[HSE06 hybrid DFT] CuVO3F (P-1): high-frequency dielectric constant = 4.92, real part of the refractive index = 2.22, birefringence magnitude = 0.315, reflectivity below the band gap = 0.143, electronic contribution to the polarizability = 8.84 Å³ per formula unit
[r2SCAN meta-GGA] Al8CoFeMn2 (#139) (remark: doubtful): MnFeAl4–MnCoAl4 mixing energy (P4/mmm endmembers as reference) = -2.558 meV/atom